cubic Rh₃UB [#221] by r²SCAN => m(U) 2.08 μB, m(Rh) -0.06 μB
trigonal MnFeGe [P$\bar{3}$m1] by r²SCAN => m(Fe) 1.99 μB
rhombohedral Na$_3$GdCl$_6$ [R3] by r²SCAN+rVV10 => m(Gd) 6.95 μB
KEuMnH6 [F-43m] by r²SCAN => m(Eu) 6.74 μB, m(Mn) -1.49 μB
orthorhombic Fe$_3$Ni$_2$Rh [Cmmm] by r²SCAN => m(Rh) 0.64 μB
monoclinic Mn$_2$TaSe$_6$ [C2/m] by r²SCAN+rVV10 => m(Mn) 3.50 μB, m(Ta) 0.17 μB
monoclinic Li$_2$CeScSe$_4$ [P2/m] by r²SCAN => m(Ce) 1.00 μB
orthorhombic Gd$_3$MgPdCd$_2$Ga$_2$ [Amm2] by r²SCAN => m(Ga) -0.04 μB